DFT results

r2SCAN gives CsAg(SeO$_4$)$_2$ [No. 12] a volume of the conventional unit cell of 406.1 Å³ and a number of atoms in the cell of 24.
PET-MAD-S 1.6 (machine-learned potential) gives PbCdSn$_2$Te$_3$Se [No. 47] a volume of the conventional unit cell (8 atoms) of 246.3 Å³ and a volume per atom of 30.79 Å³.